Computed values

NbTa2Mo5 (I4/mmm) / r2SCAN+SOC / unit cell volume 262.6 Å³ / number of formula units Z 2 / volume per atom 16.41 Å³
NaTl3W2O8 (P-3m1) / DFT-r2SCAN / unit-cell volume 251.2 Å³ / number of formula units Z 1 / volume per atom 17.94 Å³
cubic monocalcium silicate perovskite (Pm-3m) / DFT (LDA) / unit cell volume 44.57 Å³ / number of atoms in the cell 5 / volume per atom 8.914 Å³
RbSr2BiO5 (Immm) / DFT-PBEsol / conventional cell volume (18 atoms) 308.4 Å³
C30H28Cu2N6O12 (P-1) / r2SCAN+rVV10 / conventional cell volume 694.2 Å³ / number of formula units Z 1
RbLaO2 (R-3m) / DFT-r2SCAN / conventional cell volume (hexagonal axes, Z = 3) 239.2 Å³ / volume per atom 19.93 Å³
HfNb2Mo (Cmmm) / DFT-HSE06 / volume of the unit cell 146.3 Å³ / number of formula units Z 2
inverse trirutile Cr2WO6 / r2SCAN+U / volume of the unit cell 187.2 Å³ / number of atoms in the cell 18 / volume per atom 10.40 Å³
Sc2S (P63/mmc) / rMS-RPBEl / cell volume V (Z = 2) 128.8 Å³
Mo2TaW2N5 (P3m1) / DFT-PBEsol / unit cell volume 101.2 Å³ / number of formula units Z 1
WMoNiP3 (C2/m) / DFT-r2SCAN / volume of the unit cell (Z = 4) 336.2 Å³
AlB3As4 (Imm2) / PBE+D3(BJ) / cell volume V (16 atoms) 303.5 Å³
cubic BaPbO3 (Pm-3m) / WC / volume of the unit cell 80.70 Å³ / number of formula units Z 1
MoCo3B2 (P6/mmm) / DFT-HSE06 (remark: doubtful: a missing or small moment may come from starting with too little spin, or none) / unit cell volume (6 atoms) 55.68 Å³ / volume per atom 9.280 Å³
Y6Pt5Ag (Immm) / DFT-r2SCAN / unit cell volume (24 atoms) 515.0 Å³
RbBiSTe (R3m) / DFT-HSE06 / unit cell volume (hexagonal axes) 402.4 Å³ / number of atoms in the cell 12
Cd4HgS4Te (Imm2) / Stillinger-Weber (force field) / conventional cell volume (20 atoms) 530.5 Å³
Sn3Ge4C (P3m1) / r2SCAN+D3(BJ) / unit cell volume 189.7 Å³ / number of formula units Z 1
Cs6Ga13Ge13As8 (F-43m) / r2SCAN+rVV10 / volume of the conventional unit cell 3882 Å³ / number of atoms in the cell 160
Nb3VO10 (Pm) / r2SCAN+rVV10 / cell volume V 188.2 Å³ / number of atoms in the cell 14 / volume per atom 13.44 Å³
Cs3Sc8Zr4O8N8 (R-3m) / r2SCAN+rVV10 / conventional cell volume (hexagonal axes) 1310 Å³ / number of atoms in the cell 93
Sn3C2Si7 (Cm) / PET-OMat-S (machine-learned potential) / volume of the conventional unit cell (24 atoms) 451.7 Å³ / volume per atom 18.82 Å³
Nb2Mo (Cmcm) / MACE-MPA-0 (machine-learned potential) / cell volume V 206.9 Å³ / number of atoms in the cell 12 / volume per atom 17.24 Å³
double perovskite strontium aluminum tantalate / SCAN+rVV10 / unit-cell volume (40 atoms) 468.1 Å³
BiIn2FeO6 (R3) / MACE-MPA-0 (machine-learned potential) (remark: not the ground state) / unit-cell volume (hexagonal axes) 403.5 Å³ / number of formula units Z 3
La2Hf4O11 (Cm) / DFT-r2SCAN / volume of the unit cell (Z = 2) 433.8 Å³ / volume per atom 12.76 Å³
Mg3S2Se (Cc) / DFT-r2SCAN / conventional cell volume 571.8 Å³ / number of formula units Z 4 / volume per atom 23.83 Å³
Ba2Cu3O5 (Immm) / DFT-r2SCAN / unit-cell volume 275.4 Å³ / number of formula units Z 2
IrRh4In5 (P4/mmm) / MACE-MPA-0 (machine-learned potential) / volume of the unit cell 170.0 Å³ / number of atoms in the cell 10
Cu2Se (P-3m1) / r2SCAN+rVV10 / unit-cell volume 46.37 Å³ / number of atoms in the cell 3
KRh2Ge2 (I4/mmm) / DFT-r2SCAN / volume of the conventional unit cell (10 atoms) 203.6 Å³
Sc2MnGa3 (P63/mmc) / DFT-r2SCAN / unit cell volume (Z = 2) 205.3 Å³